DFT results

Task: estimate the r2SCAN+rVV10 with HSE06 band edges result for a manganese substitutional on lanthanum in rhombohedral SrLaAsSe (space group R3m, rhombohedral).
Answer: unpaired electrons (charge +3) 5

Task: estimate the r2SCAN with HSE06 band edges result for a fluorine substitutional on oxygen in monoclinic Ca2Ta2O7 (space group C2/m, monoclinic) (crystallographic position 8j, x/a = 0.23, y/b = 0.16, z/c = 0.21).
Answer: unpaired electrons (charge +1) 0.00, unpaired electrons (charge 0) 1 and unpaired electrons (charge -1) 0.00

Q: What does r2SCAN with HSE06 band edges give for N on O's site in AlVO4 (space group P-1) (site 2i at 0.16 0.37 0.67) (remark: further charges may be stable)?
A: The unpaired electrons (charge +2) is 1, the unpaired electrons (charge 0) is 1 and the unpaired electrons (charge -1) is 0.00.

Q: What does r2SCAN+rVV10 with HSE06 band edges give for a chlorine substitutional on sulfur in trigonal RhSF (space group P3m1, trigonal)?
A: The unpaired electrons (charge +1) is 0.00, the unpaired electrons (charge 0) is 1 and the unpaired electrons (charge -1) is 2.

Task: estimate the r2SCAN with HSE06 band edges result for O vacancy in Pb3ZrTi2O9 (space group Pmm2) (site 1d at 0.5 0.5 0.11).
Answer: unpaired electrons (charge +2) 0.00 and unpaired electrons (charge +1) 1

Q: What does r2SCAN with HSE06 band edges give for a molybdenum substitutional on titanium in anatase (TiO2) (remark: further charges may be stable)?
A: The unpaired electrons (charge +2) is 0.00, the unpaired electrons (charge +1) is 1 and the unpaired electrons (charge 0) is 0.00.

Q: What does r2SCAN with HSE06 band edges give for a magnesium substitutional on lithium in tetragonal Li4UO5 (space group I4/m, tetragonal)?
A: The unpaired electrons (charge +1) is 0.00 and the unpaired electrons (charge 0) is 1.

Task: estimate the r2SCAN with HSE06 band edges result for a nitrogen substitutional on tellurium in cubic Nb3Sb2Te5 (space group I-43m, cubic) (on the 12d position, fractional coordinates 0.25, 0.5, 0) (remark: further charges may be stable).
Answer: unpaired electrons (charge 0) 1 and unpaired electrons (charge -1) 0.00

Q: What does r2SCAN+rVV10 with HSE06 band edges give for a manganese substitutional on zirconium in 1T-ZrSe2?
A: The unpaired electrons (charge 0) is 3 and the unpaired electrons (charge -1) is 4.

Task: estimate the r2SCAN with HSE06 band edges result for the cesium self-interstitial in rhombohedral CsMgH3 (space group R-3m, rhombohedral) (remark: further charges may be stable).
Answer: unpaired electrons (charge +1) 0.00 and unpaired electrons (charge 0) 1

Q: What does r2SCAN+rVV10 with HSE06 band edges give for a phosphorus substitutional on sulfur in rock-salt BaS (remark: further charges may be stable)?
A: The unpaired electrons (charge +3) is 0.00, the unpaired electrons (charge 0) is 1 and the unpaired electrons (charge -1) is 0.00.

Q: What does r2SCAN+rVV10 with HSE06 band edges give for a phosphorus substitutional on sulfur in tetragonal SrAu2S2 (space group I41/amd, tetragonal)?
A: The unpaired electrons (charge +1) is 0.00, the unpaired electrons (charge 0) is 1 and the unpaired electrons (charge -1) is 0.00.

Q: What does r2SCAN+rVV10 with HSE06 band edges give for an arsenic-on-indium antisite in cubic ordered In0.875Al0.125As (space group F-43m, cubic) (Wyckoff position 4a (0, 0, 0)) (remark: further charges may be stable)?
A: The unpaired electrons (charge +2) is 0.00, the unpaired electrons (charge +1) is 1 and the unpaired electrons (charge 0) is 0.00.

Q: What does r2SCAN with HSE06 band edges give for a chlorine substitutional on oxygen in monoclinic Y4Al2O9 (space group P21/c, monoclinic) (4e Wyckoff site, (x, y, z) = (0.19, 0.0, 0.61))?
A: The unpaired electrons (charge +1) is 0.00, the unpaired electrons (charge 0) is 1 and the unpaired electrons (charge -1) is 0.00.

Q: What does r2SCAN with HSE06 band edges give for a lithium substitutional on calcium in rock-salt CaS (remark: further charges may be stable)?
A: The unpaired electrons (charge 0) is 1 and the unpaired electrons (charge -1) is 0.00.

Task: estimate the r2SCAN+rVV10 with HSE06 band edges result for a sodium-on-mercury antisite in rhombohedral Na4HgP2 (space group R-3m, rhombohedral) (remark: further charges may be stable).
Answer: unpaired electrons (charge 0) 1 and unpaired electrons (charge -1) 0.00

Task: estimate the r2SCAN with HSE06 band edges result for a nitrogen substitutional on oxygen in monoclinic MgTi2O2(PO4)2 (space group P21/c, monoclinic) (4e Wyckoff site, (x, y, z) = (0.26, 0.51, 0.18)).
Answer: unpaired electrons (charge +1) 2, unpaired electrons (charge 0) 1 and unpaired electrons (charge -1) 0.00

Q: What does r2SCAN with HSE06 band edges give for a copper vacancy in chalcopyrite-type CuPN2 (remark: further charges may be stable)?
A: The unpaired electrons (charge 0) is 1 and the unpaired electrons (charge -1) is 0.00.

Q: What does r2SCAN with HSE06 band edges give for the oxygen self-interstitial in monoclinic Na8Ga2O7 (space group P21/c, monoclinic)?
A: The unpaired electrons (charge +1) is 1, the unpaired electrons (charge 0) is 0.00, the unpaired electrons (charge -1) is 1 and the unpaired electrons (charge -2) is 0.00.

Task: estimate the r2SCAN with HSE06 band edges result for a nitrogen-on-oxygen antisite in trigonal Ba3P6O6N8 (space group P-3, trigonal).
Answer: unpaired electrons (charge +1) 2, unpaired electrons (charge 0) 1 and unpaired electrons (charge -1) 0.00

Task: estimate the r2SCAN with HSE06 band edges result for a vanadium-on-zirconium antisite in tetragonal CaZrV2O8 (space group I-4m2, tetragonal).
Answer: unpaired electrons (charge +1) 0.00, unpaired electrons (charge 0) 1 and unpaired electrons (charge -1) 2

Task: estimate the r2SCAN with HSE06 band edges result for a nitrogen substitutional on sulfur in tetragonal MgBeS2 (space group I-42d, tetragonal).
Answer: unpaired electrons (charge +2) 1, unpaired electrons (charge +1) 0.00, unpaired electrons (charge 0) 1 and unpaired electrons (charge -1) 0.00

Task: estimate the r2SCAN+rVV10 with HSE06 band edges result for an arsenic substitutional on tellurium in orthorhombic K2Te3 (space group Pnma, orthorhombic) (on the 4c site with fractional coordinates (0.38, 0.25, 0.19)) (remark: further charges may be stable).
Answer: unpaired electrons (charge 0) 1 and unpaired electrons (charge -1) 0.00

Task: estimate the r2SCAN with HSE06 band edges result for Fe on Pt's site in Na2PtSe2 (space group Cmc21).
Answer: unpaired electrons (charge +1) 3 and unpaired electrons (charge 0) 4

Q: What does r2SCAN with HSE06 band edges give for a calcium substitutional on cesium in beta-Cs2SO4 (on the 4c site with fractional coordinates (0.33, 0.25, 0.91)) (remark: further charges may be stable)?
A: The unpaired electrons (charge +1) is 0.00 and the unpaired electrons (charge 0) is 1.